First-principles data

Task: estimate the DFT-HSE06 result for LuScTa2O8 (space group C2) (in the unit cell of YLuTa2O8).
Answer: theoretical band gap 5.47 eV

Task: estimate the r2SCAN+rVV10 result for a hexagonal Ti(10-11)/orthorhombic AlGaN2(010) [wurtzite (10-10)] junction (remark: this method failed a lab check: work of separation).
Answer: ideal work of separation 3.69 J m⁻²

Task: estimate the DFT-r2SCAN result for B25Fe15Ni60 metallic glass (remark: a learned potential made the glass).
Answer: dens. 8.04 g cm⁻³

Q: What does DFT-r2SCAN give for LaB2O4Cl (space group P-1)?
A: The one-dimensional rms displacement of La atoms at 298 K is 0.078 Å, the one-dimensional rms displacement of B atoms at 298 K is 0.083 Å, the one-dimensional rms displacement of O atoms at 298 K is 0.097 Å and the one-dimensional rms displacement of Cl atoms at 298 K is 0.119 Å.

Task: estimate the DFT-r2SCAN result for a Ca2Zr7O16(0001) slab (space group R-3) (terminated by 3 O, with 3 Zr beneath, from the bulk band edges).
Answer: surface electron affinity 2.15 eV

Task: estimate the DFT-r2SCAN result for Ti8Nb2Ir (space group C2/m).
Answer: mass per unit volume 6.81 g cm⁻³

Task: estimate the DFT-r2SCAN result for Ca3PdGa3Sn2 (space group P-62m).
Answer: V/N 22.7 Å3/atom

Task: estimate the r2SCAN+rVV10 result for a Sr2SeS(100) slab (space group P4/mmm) (terminated by a half layer of SrS, with SrSe beneath, from the bulk band edges).
Answer: valence band maximum below the vacuum level 4.66 eV